Calculated properties

Task: estimate the r2SCAN+U result for triclinic CuCoP₂O₇ (P1, No. 1).
Answer: second-order elastic constant C24 -15.9 GPa, second-order elastic constant C25 16.8 GPa, second-order elastic constant C26 29.9 GPa, second-order elastic constant C34 -5.8 GPa, second-order elastic constant C35 51.8 GPa and second-order elastic constant C36 20.2 GPa

Task: estimate the LDA result for tetragonal Fe₉Co₂Pt (P4/mmm, No. 123).
Answer: elastic constant C13 204.1 GPa, elastic constant C33 306.1 GPa, elastic constant C44 143.8 GPa, maximum atom-resolved spin moment 2.541 μ_B, MAE (positive for easy axis) 0.122 meV per atom and magneto-crystalline anisotropy energy (MAE) per volume (positive values favour an easy axis) 1.761 MJ/m³